Calculated properties

Compound	Space group	System	Functional	Remark	Heat of formation [eV atom⁻¹]	observed
C1b MnPtSn	-	-	BLYP	-	-0.33	-
monoclinic GaSeI	C2/m, monoclinic	-	vdW-DF3-opt1	-	-0.66	-
orthorhombic RaSbO2I	Cmcm, orthorhombic	-	r²SCAN+rVV10	-	-2.05	-
tetragonal Nb2MoO6	P4_2/mnm, tetragonal	-	r²SCAN+rVV10	-	-2.60	-
hexagonal Ta5VN6	P-6, hexagonal	-	r²SCAN+SOC	-	-1.30	-
TlSrCl3	Cmcm	-	r²SCAN+rVV10	-	-2.21	-
tetragonal CsCuTe	P4/nmm, tetragonal	-	HSE06+D3	-	-0.67	-
orthorhombic Sr2ScGeS5	Cmc2_1, orthorhombic	-	DFT-r2SCAN	-	-1.78	-
rhombohedral Ce3NpO8	R-3m, rhombohedral	-	DFT-r2SCAN	-	-3.71	-
tetragonal K4OBrI	I4mm, tetragonal	-	MACE-MPA-0 (machine-learned potential)	-	-1.51	-
monoclinic sodium dineptunate	P2_1/c, monoclinic	-	r²SCAN+U	-	-2.76	Na2Np2O7 (phase not stated): formation enthalpy -2894 kJ/mol, or -2.7268 eV/atom (298.15 K)
BiAlS	C2/m	-	r²SCAN+rVV10	-	-0.63	-
orthorhombic TbFe4Si2	Pnnm, orthorhombic	no spin	DFT-r2SCAN	-	-0.10	-
MgMnIn4Se8	R3m	-	r²SCAN+rVV10	-	-0.82	-
tetragonal zinc silicate	I-42m, tetragonal	-	DFT-PBEsol	-	-2.06	Zn2SiO4 (R-3): formation enthalpy -1636.7 kJ/mol (298 K)
monoclinic Ca2ScUS6	P2_1/c, monoclinic	-	DFT-r2SCAN	-	-2.07	-
trigonal Ca2MgO3	P-3m1, trigonal	-	DFT (LDA)	-	-3.25	-
cubic CaLaAgZn	F-43m, cubic	-	DFT-r2SCAN	-	-0.31	-
hexagonal Sm3CuSnS7	P6_3, hexagonal	-	DFT-r2SCAN	-	-1.69	-
BaAu2InSn	P4/nmm	-	DFT-r2SCAN	-	-0.63	-
orthorhombic Np3Rh4P4	Immm, orthorhombic	-	DFT-r2SCAN	-	-1.14	-
monoclinic MgMnV2O6	C2/c, monoclinic	-	r²SCAN+U	-	-2.48	-
monoclinic V2OBr3	P2_1/m, monoclinic	-	r²SCAN+U+rVV10	-	-1.40	-
rhombohedral CsErTe2	R-3m, rhombohedral	-	r²SCAN+rVV10	-	-1.64	-
hexagonal Ti2CoGa3	P6_3/mmc, hexagonal	-	PET-OMat-S (machine-learned potential)	-	-0.41	-
NiPtS2Br2	P-3m1	-	r²SCAN+rVV10	-	-0.56	-
tetragonal RbK2Mn2F7	I4/mmm, tetragonal	-	r²SCAN+U	-	-3.02	-
tetragonal MgAu2	I4/mmm, tetragonal	-	r²SCAN+rVV10	-	-0.45	-
rhombohedral yttrium orthoferrite	R3c, rhombohedral	-	r²SCAN+U	-	-2.82	-
orthorhombic ordered SnSe0.5Te0.5	Pmn2_1, orthorhombic	-	DFT (LDA)	doubtful: it includes the strain energy of another functional's geometry	-0.30	-
rhombohedral tetrairon nitride	R-3m, rhombohedral	-	DFT-r2SCAN	-	0.14	Fe4N (roaldite, Pm-3m): formation enthalpy -11.1 kJ/mol (298.15 K)
rhombohedral Cs2Tl3AgF12	R-3m, rhombohedral	-	DFT-r2SCAN	-	-2.15	-